Formula & Space group & Theory & Volume-normalised absorption cross-section of a small spherical particle in water over 400–700 nm [μm²/μm³] & Volume-normalised absorption cross-section of a small spherical particle in water over 700–1350 nm [μm²/μm³] \\
\hline
pyrochlore Eu₂Pt₂O₇ & - & DFT-r2SCAN & 1.9 & 1.4 \\
LaY4S6 & Cmcm & DFT-r2SCAN & 19 & 21 \\
Zn₂Ga₃Sn & Cmcm & DFT-r2SCAN & 3.8 & 0.93 \\
MgPdZn₆ & C2/m & DFT-r2SCAN & 10 & 3.3 \\
Sc₃PtSn₃ & C2/m & DFT-r2SCAN & 14 & 6.5 \\
Pd2AgSn & Fm-3m & DFT-r2SCAN & 35 & 2.4 \\
LuPd₃ & Pm-3m & DFT-r2SCAN & 7.7 & 8.0 \\
Pt₃Zn & C2/m & DFT-r2SCAN & 16 & 3.6 \\